Calculations on L12 TiIr3 (Pm-3m) with mBEEF yield a cell volume (Z = 1) of 55.19 Å³.
Calculations on Ti₅NbAl₆ (Immm) with DFT (r2SCAN) yield a cell volume (Z = 2) of 388.1 Å³.
With DFT (PBEsol), we obtain for CaZnAl (P4/nmm) a cell volume of 132.2 Å³ and a number of atoms in the cell of 6.
With DFT (PBEsol), we obtain for SnGe₂C (R3m) a cell volume (hexagonal axes) of 230.9 Å³ and a number of atoms in the cell of 12.
Calculations on FeCoNi₆ (Cmcm) with EAM (force field) yield a cell volume of 352.0 Å³ and a number of formula units Z of 4.
With PET-OMat-S (machine-learned potential), we obtain for CoPtPdRu (Pmmm) a cell volume (4 atoms) of 56.09 Å³.
With r2SCAN+D4, we obtain for wurtzite boron nitride a cell volume of 23.45 Å³ and a number of formula units Z of 2.
With DFT (PBEsol), we obtain for CoCrF6 (R-3) (remark: not the ground state) a cell volume (hexagonal axes) of 287.5 Å³, a number of atoms in the cell of 24 and a volume per atom of 11.98 Å³.